Task: estimate the HSE06 result for Na2Li2ZrO4 [C2/m].
Answer: calculated band gap Eg 5.05 eV

Q: What does GW (G0W0@HSE06) give for Zn4SSe3 [P3m1] (-1.5% biaxial strain in the (0001) plane)?
A: The calculated band gap Eg is 3.04 eV.